{"formula": "niobium(111) with a trigonal lanthanum oxide (0001) overlayer", "xc": "r2SCAN+rVV10", "remark": "an idealized interface; this method failed its lab check", "inverse interfacial capacitance density including ionic relaxation [m²/F]": -0.5, "relaxed-ion interfacial contribution to the equivalent oxide thickness [angstrom]": -0.2}
{"formula": "C2/m Al2O3(100) on Pnma SrRuO3(010)", "xc": "r2SCAN+rVV10", "remark": "an idealized interface; this method failed its lab check", "inverse interfacial capacitance density including ionic relaxation [m²/F]": 2.0, "relaxed-ion interfacial contribution to the equivalent oxide thickness [angstrom]": 0.7}